First-principles data

* hexagonal LuHI<sub>2</sub> (space group No. 194): vdW-DF cell volume V (Z = 2) 223.9 Å³
* cubic AlN (space group No. 216): DFT-r2SCAN unit cell volume (Z = 4) 83.44 Å³
* tetragonal Na<sub>2</sub>HgO<sub>2</sub> (space group No. 139): r²SCAN+rVV10 conventional cell volume (10 atoms) 149.5 Å³
* clinopyroxene NaInGe<sub>2</sub>O<sub>6</sub>: DFT-HSE06 volume of the unit cell (Z = 4) 508.4 Å³
* orthorhombic Ir<sub>6</sub>ZnAl<sub>5</sub> (space group No. 65): DFT-r2SCAN unit cell volume 321.6 Å³, number of atoms in the cell 24
* orthorhombic Sc<sub>6</sub>Cu<sub>5</sub>Al (space group No. 65): DFT-r2SCAN cell volume V (Z = 2) 418.1 Å³
* cubic NiCu<sub>3</sub> (space group No. 221): DFT-r2SCAN cell volume V (Z = 1) 44.64 Å³, volume per atom 11.16 Å³
* tetragonal Ti<sub>2</sub>RuZn (space group No. 123): PET-OMAD-S (machine-learned potential) unit cell volume (Z = 1) 58.25 Å³
* monoclinic CaMgF<sub>4</sub> (space group No. 15): r²SCAN+D4 unit cell volume 291.8 Å³, number of formula units Z 4, volume per atom 12.16 Å³
* hexagonal MgPt (space group No. 194): DFT-r2SCAN volume of the conventional unit cell (4 atoms) 75.08 Å³, volume per atom 18.77 Å³
* NaZn3(H2AsO4)(AsO4)2 (space group C2/c): DFT-r2SCAN unit cell volume 925.7 Å³, number of atoms in the cell 84
* triclinic C<sub>40</sub>H<sub>24</sub>N<sub>2</sub>Ni<sub>2</sub>O<sub>10</sub> (space group No. 2): r²SCAN+rVV10 cell volume 876.7 Å³, number of atoms in the cell 78